Within LAK, TiSc3P2 [P6_3/mmc] (at 6 GPa) is found to have a theoretical Eg of 0.00 eV.
Ir2Zr2Ca [I4/mmm] was studied in PET-OMAD-S (machine-learned potential), where its atomic volume equals 21.9 Å³ per atom.
Within PBEsol+DMFT, defect chalcopyrite Ga2MnSe4 (-1.2% biaxial strain in the (001) plane) is found to have a largest long-lived d-shell local moment in the paramagnetic state of 4.803 μ_B and a max. instantaneous d moment of 4.824 μ_B.
Within r²SCAN+rVV10, CuK2AsCl6 [C2] is found to have a mean Bader basin volume V_Bader of K of 21.9 Å^3, a mean Bader basin volume V_Bader of Cu of 13.2 Å^3, a mean Bader basin volume V_Bader of As of 14.4 Å^3 and a mean Bader basin volume V_Bader of Cl of 29.3 Å^3.